First-principles data

We ran r2SCAN+rVV10 on the β-gallia-structured gallium oxide (100)/nickel(111) interface and found that its interface spacing is 2.15 angstrom.